First-principles data

Fe2ZrIn in Pmma by r²SCAN -> number of 5p electrons per indium atom in filled states 2.5, barycentre of the filled part of the In 5p band referenced to the Fermi energy -3.02 eV
SrMgZn2Ga in Imm2 by r²SCAN -> number of 3d electrons per zinc atom in filled states 10, barycentre of the filled part of the Zn 3d band referenced to the Fermi energy -7.24 eV, number of 4s electrons per gallium atom in filled states 1.7, barycentre of the filled part of the Ga 4s band referenced to the Fermi energy -6.09 eV, number of 4p electrons per gallium atom in filled states 3.5, barycentre of the filled part of the Ga 4p band referenced to the Fermi energy -1.81 eV
C15H13FN2S in P-1 by r2SCAN+rVV10 -> number of 3p electrons per sulfur atom in filled states 3.9, mean energy of the filled sulfur 3p states measured from the valence band edge -2.94 eV, number of 2p electrons per fluorine atom in filled states 5.3, mean energy of the filled fluorine 2p states measured from the valence band edge -6.48 eV
Cs4PbO3 in P21 by r2SCAN+rVV10 -> number of 5p electrons per cesium atom in filled states 5.9, mean energy of the filled cesium 5p states measured from the valence band edge -8.63 eV, number of 6s electrons per lead atom in filled states 1.5, mean energy of the filled lead 6s states measured from the valence band edge -6.26 eV, number of 6p electrons per lead atom in filled states 1.5, mean energy of the filled lead 6p states measured from the valence band edge -1.79 eV
MnFe2Ir5 in Pbam by r²SCAN -> number of 3d electrons per manganese atom in filled states 5.6, barycentre of the filled part of the Mn 3d band referenced to the Fermi energy -3.09 eV, number of 3d electrons per iron atom in filled states 6.5, barycentre of the filled part of the Fe 3d band referenced to the Fermi energy -3.58 eV, number of 5d electrons per iridium atom in filled states 8.0, barycentre of the filled part of the Ir 5d band referenced to the Fermi energy -3.48 eV
Pr5Ru19P12 in P-62m by r²SCAN -> number of 5d electrons per praseodymium atom in filled states 2.3, barycentre of the filled part of the Pr 5d band referenced to the Fermi energy -2.78 eV, number of 4d electrons per ruthenium atom in filled states 7.4, barycentre of the filled part of the Ru 4d band referenced to the Fermi energy -2.54 eV, number of 3p electrons per phosphorus atom in filled states 3.3, barycentre of the filled part of the P 3p band referenced to the Fermi energy -4.92 eV
Zn(HSeO3)2·2H2O in P21/c by r2SCAN+rVV10 -> number of 3d electrons per zinc atom in filled states 10, mean energy of the filled zinc 3d states measured from the valence band edge -3.62 eV, number of 1s electrons per hydrogen atom in filled states 0.4, mean energy of the filled hydrogen 1s states measured from the valence band edge -6.86 eV, number of 4p electrons per selenium atom in filled states 2.1, mean energy of the filled selenium 4p states measured from the valence band edge -4.73 eV
C9H12O3S in P21 by r2SCAN+rVV10 -> number of 2p electrons per carbon atom in filled states 2.8, mean energy of the filled carbon 2p states measured from the valence band edge -4.89 eV, number of 1s electrons per hydrogen atom in filled states 0.7, mean energy of the filled hydrogen 1s states measured from the valence band edge -5.32 eV, number of 2p electrons per oxygen atom in filled states 4.6, mean energy of the filled oxygen 2p states measured from the valence band edge -4.07 eV
Ba3InSb3 in Cmce by r2SCAN+rVV10 -> number of 5p electrons per barium atom in filled states 6.0, mean energy of the filled barium 5p states measured from the valence band edge -13.56 eV, number of 5s electrons per indium atom in filled states 1.2, mean energy of the filled indium 5s states measured from the valence band edge -6.06 eV, number of 5p electrons per indium atom in filled states 2.1, number of 5s electrons per antimony atom in filled states 1.7
RbBa2Cr2Cl11 in I4/mmm by r2SCAN+U+rVV10 -> number of 4p electrons per rubidium atom in filled states 6.0, mean energy of the filled rubidium 4p states measured from the valence band edge -8.87 eV, number of 5p electrons per barium atom in filled states 6.0, mean energy of the filled barium 5p states measured from the valence band edge -11.00 eV, number of 3d electrons per chromium atom in filled states 4.5, mean energy of the filled chromium 3d states measured from the valence band edge -1.91 eV
C4H12F3FeN2O4S in P-1 by r2SCAN+rVV10 -> number of 2p electrons per nitrogen atom in filled states 3.6, mean energy of the filled nitrogen 2p states measured from the valence band edge -7.00 eV, number of 1s electrons per hydrogen atom in filled states 0.6, mean energy of the filled hydrogen 1s states measured from the valence band edge -5.57 eV, number of 3d electrons per iron atom in filled states 5.6, mean energy of the filled iron 3d states measured from the valence band edge -4.11 eV
TmTe2 in P4/nmm by r2SCAN+rVV10 -> number of 5d electrons per thulium atom in filled states 2.0, number of 5s electrons per tellurium atom in filled states 1.8, barycentre of the filled part of the Te 5s band referenced to the Fermi energy -11.85 eV, number of 5p electrons per tellurium atom in filled states 4.4, barycentre of the filled part of the Te 5p band referenced to the Fermi energy -3.53 eV
Cu6Zn5Al in Cmmm by r²SCAN -> number of 3d electrons per copper atom in filled states 9.8, barycentre of the filled part of the Cu 3d band referenced to the Fermi energy -3.59 eV, number of 3d electrons per zinc atom in filled states 10, barycentre of the filled part of the Zn 3d band referenced to the Fermi energy -7.81 eV, number of 3p electrons per aluminum atom in filled states 3.2, barycentre of the filled part of the Al 3p band referenced to the Fermi energy -4.11 eV
Ca2LaIn3 in Cmmm by r²SCAN -> number of 5p electrons per indium atom in filled states 2.5, barycentre of the filled part of the In 5p band referenced to the Fermi energy -1.59 eV
AgCu3Mn4O12 in Im-3 by r2SCAN+U -> number of 2p electrons per oxygen atom in filled states 5.0, barycentre of the filled part of the O 2p band referenced to the Fermi energy -3.43 eV
Ni2Pd4As3 in Amm2 by r²SCAN -> number of 4p electrons per arsenic atom in filled states 3.6, barycentre of the filled part of the As 4p band referenced to the Fermi energy -5.09 eV